SevenNet-l3i5 (machine-learned potential) predicts that the N_O defect (site 2 of 4) in O4Sc2Zn (R3m) (sublattice concentration 1/16) has a substitutional energy of 4.88 eV.